DFT-r2SCAN run on amorphous Zn₀.₃₄Al₀.₂₆Sn₀.₂₃In₀.₁₇O₁.₄₄₅ (remark: a learned potential made the glass) finished: ε(0) = 13.251
DFT-r2SCAN run on amorphous Si₀.₆₅Al₀.₁₈Ti₀.₁₇O₁.₉₁ (remark: a learned potential made the glass) finished: ε(0) = 5.759
DFT-r2SCAN run on amorphous SiBOxNy (Si:B = 78:22, O:N = 88:12) (remark: a learned potential made the glass) finished: ε(0) = 3.917
DFT-r2SCAN run on amorphous Ta₀.₆₆Zr₀.₂₂Si₀.₁₂O₂.₃₃ (remark: a learned potential made the glass) finished: ε(0) = 16.745
DFT-r2SCAN run on amorphous As₀.₅Se₀.₄Ge₀.₁ (remark: a learned potential made the glass) finished: ε(0) = 11.8
DFT-r2SCAN run on amorphous Ti₀.₇Si₀.₁₅Ge₀.₀₉La₀.₀₆O₁.₉₇ (remark: a learned potential made the glass) finished: ε(0) = 20.591
DFT-r2SCAN run on amorphous Ge₃₉Se₆₁ (remark: a learned potential made the glass) finished: ε(0) = 12.905
DFT-r2SCAN run on amorphous In₁₄S₅₂Sb₃₄ (remark: a learned potential made the glass) finished: ε(0) = 26.066
DFT-r2SCAN run on In0.54Zn0.39Ga0.07O1.31 glass (remark: a learned potential made the glass) finished: ε(0) = 15.435
DFT-r2SCAN run on amorphous Ge₁₃Te₈₇ (remark: a learned potential made the glass) finished: ε(0) = 31.631
DFT-r2SCAN run on amorphous Ge34Si8S34Se24 (remark: a learned potential made the glass) finished: ε(0) = 11.6